DFT results

Within r2SCAN+rVV10, cubic CsK3O2 [Pn-3m] is found to have an energy above the convex hull of 58 meV/atom, an atomisation energy per atom of 2.69 eV atom⁻¹ and a mass per unit volume of 3.32 g cm⁻³.